First-principles data

At the r2SCAN level, Y3RhIr2Zn2Sn (Amm2) shows an energy above hull of 43 meV/atom, a cohesive energy of 5.02 eV/atom, a states at Fermi level of 0.64 per eV per atom, an unenhanced Sommerfeld coefficient of 13.68 mJ/(mol K²), a density of 9.42 g/cm³ and a formation energy with spin-orbit coupling of -0.762 eV/atom.